* Ac2O2Te in I4/mmm: HSE theoretical minimum direct band gap 3.07 eV, theoretical E<sub>g</sub>^SOC 2.63 eV, theoretical SOC-corrected minimum direct gap 2.69 eV
* MgGa2Se2S2 in C2: r²SCAN bulk modulus K 41 GPa
* LiNiP in No. 129: HISS theoretical bandgap energy 0.00 eV
* Re<sub>3</sub>Ni<sub>7</sub> in No. 12: revTPSS atomic volume 11.6 Å³ per atom
* Ba<sub>2</sub>GaBi<sub>3</sub> in No. 25: r2SCAN+rVV10 imaginary dielectric function ε<sub>2</sub> (interband only) at 3 eV 12, imaginary dielectric function ε<sub>2</sub> (interband only) at 5 eV 7.0
* NH<sub>4</sub>Gd(C<sub>2</sub>O<sub>4</sub>)<sub>2</sub>·H<sub>2</sub>O in No. 13: r2SCAN+rVV10 isochoric specific heat capacity (298 K) 0.731 kJ/(kg K)
* In4S3 in Pnnm, holes: r2SCAN + SOC (remark: The undoped crystal's own electrons and holes change the coefficient by 10 μV/K or more up to 10¹⁸ per cm³ at 900 K, and the second set's often at heavier doping and lower temperature too. Those values hang on the gap, and on giving electrons and holes the same relaxation time. r2SCAN usually makes a gap too narrow. HSE06 gives these bands a gap of 1.03 eV) highest power factor normalised by the relaxation time at 300 K 4.5 ×10¹⁰ W/(m K² s), highest power factor normalised by the relaxation time at 600 K 12 ×10¹⁰ W/(m K² s), highest power factor normalised by the relaxation time at 900 K 18 ×10¹⁰ W/(m K² s)
* ScNi<sub>3</sub>Si<sub>2</sub> in No. 191: r²SCAN mass per unit volume 5.949 g cm⁻³, mean NN distance 2.398 Å, cell parameter a 4.988 Å, c lattice constant 3.590 Å, average Sc-site bond length (18 nearest neighbors) 3.009 Å
* YRhSi<sub>2</sub> in No. 166: r²SCAN bulk modulus K 132 GPa
* TiSn<sub>2</sub>S<sub>3</sub>Se<sub>3</sub> in No. 146: MACE-MPA-0+D3(BJ) (machine-learned potential) elastic constant C<sub>44</sub> 11.28 GPa, Hill-averaged Poisson ratio 0.246
* Sr2Pt4In3Ga in P-4m2: r²SCAN nearest-neighbour Pt–Ga distance 2.64 Å, nearest-neighbour Pt–In distance 2.64 Å, nearest-neighbour Sr–Pt distance 3.41 Å
* La<sub>8</sub>MgNi<sub>2</sub>Al in No. 44: r²SCAN 3p orbital population per Al atom (occupied states) 2.3, band center ε_3p − E<sub>F</sub> of occupied Al states -1.67 eV
* SnTeS<sub>4</sub> in No. 31, 2D slab, 1 layer thick: rVV10 cleavage energy 0.35 J/m2
* Ti<sub>2</sub>Mo<sub>6</sub>Al in No. 12: r²SCAN principal EFG component V<sub>zz</sub> at the Ti site -2.19 ×10²¹ V/m², Ti-site field-gradient asymmetry parameter 0.60, magnitude of the Ti quadrupole coupling constant 13.1 MHz, highest Ti NQR frequency 2.69 MHz, principal EFG component V<sub>zz</sub> at the Al site 0.28 ×10²¹ V/m², Al-site field-gradient asymmetry parameter 0.98
* ThNi in No. 62: r²SCAN density of states at the Fermi energy 0.80 per eV per atom
* Ca<sub>2</sub>LaAg<sub>4</sub> in No. 71: r²SCAN avg. Bader vol. (Ca) 16.3 Å³, avg. Bader vol. (La) 24.6 Å³, avg. Bader vol. (Ag) 31.4 Å³
* MgCu<sub>2</sub>HfTe<sub>4</sub> in No. 121, (001) plane strained biaxially by -1%: GGA-PBEsol lowest optical-branch frequency at the BZ center (negative for an imaginary mode) 37.45 cm^-1
* CaNiAlSi<sub>2</sub> in No. 119: MACE-MPA-0 (machine-learned potential) (remark: without LO-TO splitting) highest phonon wavenumber at q = 0 (without LO–TO splitting) 401 cm^-1
* Ba3Ti2S7 in I4/mmm, (110) surface, ending in half a plane of S over Ba3Ti2S3, from the bulk band edges: r²SCAN surface electron affinity 5.44 eV
* Rh<sub>4</sub>CuAl<sub>5</sub> in No. 123: r²SCAN real part of the dielectric function at 633 nm -4.5, optical dielectric constant (imaginary part, 633 nm) 16
* BaCu4Ga4 in I4/m: r²SCAN Drude plasma frequency 2.83 eV, √⟨v_F²⟩ 5.72 ×10⁵ m/s, λ × ρ<sub>0</sub> 40.0 ×10⁻¹⁶ Ω m², lowest plasma frequency ω<sub>p</sub> 2.30 eV, maximum plasma frequency 3.67 eV, resistivity × MFP along the best axis 27.1 ×10⁻¹⁶ Ω m²
* SrNH in Pnma, Ba on Sr's site: r2SCAN with HSE06 band edges charge-state transition level (+1/0) referenced to the VBM 0.23 eV, charge-state transition level (+1/0) under the CBM 2.95 eV
* CoF<sub>4</sub> in No. 14: r2SCAN+U (remark: the magnetic order is undecided) net magnetic moment μ 0.00 μB/atom
* ZnGa<sub>4</sub> in No. 114: r²SCAN lightness (L*) 95, CIELAB a* (+ red, − green) 0.00, CIELAB b* (+ yellow, − blue) 0.00, CIELAB chroma C* 0.00